{"compound": "orthorhombic MoO3(100) covered by α-CaF2(110)", "method": "r²SCAN+rVV10", "work of separation [J/m2]": 0.316, "shortest interatomic distance across the interface [Å]": 2.56, "interfacial dipole [eV]": 0.254}
{"compound": "cubic BaF2(111) covered by face-centered cubic Al(111), lattice match 2", "method": "r²SCAN+rVV10", "remark": "this method failed a lab check: work of separation", "work of separation [J/m2]": 0.475}